Q: What does r2SCAN + SOC give for CoNiPdPt (I-4m2)?
A: The spin magnetisation is 0.85 T.

Task: estimate the r2SCAN + SOC result for europium hydride bromide (No. 129).
Answer: spin magnetisation 1.31 T

Q: What does r2SCAN + SOC give for Cu3CrS4 (I-42m)?
A: The spin magnetisation is 0.08 T.

Task: estimate the r2SCAN + SOC result for TiNiRhSn (I-4m2).
Answer: spin magnetisation 0.20 T

Task: estimate the r2SCAN + SOC result for TiV2Co9 (No. 123).
Answer: spin magnetisation 0.57 T

Task: estimate the r2SCAN + SOC result for MnCo2AuN (No. 123).
Answer: spin magnetisation 1.37 T

Q: What does r2SCAN + SOC give for KMgCrBr6 (P-31c)?
A: The spin magnetisation is 0.13 T.

Task: estimate the r2SCAN + SOC result for MgTi2Fe8Ga (No. 160).
Answer: spin magnetisation 1.04 T

Task: estimate the r2SCAN + SOC result for ZrVCo4 (F-43m).
Answer: spin magnetisation 1.07 T

Q: What does r2SCAN + SOC give for TiTaNi14 (No. 123)?
A: The spin magnetisation is 0.37 T.

Q: What does r2SCAN + SOC give for V2WMn3 (No. 123)?
A: The spin magnetisation is 0.30 T.

Q: What does r2SCAN + SOC give for Fe3Co2Ga3 (No. 160)?
A: The spin magnetisation is 1.20 T.

Q: What does r2SCAN + SOC give for Fr2MoOF5 (No. 107)?
A: The spin magnetisation is 0.06 T.

Task: estimate the r2SCAN + SOC result for SrMn(PO4)2 (P-3).
Answer: spin magnetisation 0.25 T

Task: estimate the r2SCAN + SOC result for VNiRuGe (I-4m2).
Answer: spin magnetisation 0.22 T

Task: estimate the r2SCAN + SOC result for Mn5PdS8 (No. 216).
Answer: spin magnetisation 0.41 T

Task: estimate the r2SCAN + SOC result for MnFe6Co5 (Cmmm).
Answer: spin magnetisation 2.46 T

Task: estimate the r2SCAN + SOC result for Fe2P3S (No. 6).
Answer: spin magnetisation 0.05 T

Q: What does r2SCAN + SOC give for Fe2CoNi8 (No. 12)?
A: The spin magnetisation is 1.30 T.